r²SCAN+rVV10 gives La2Pt2Pb (space group P4/mbm) a shear modulus G of 35 GPa and an elastic modulus of 94 GPa.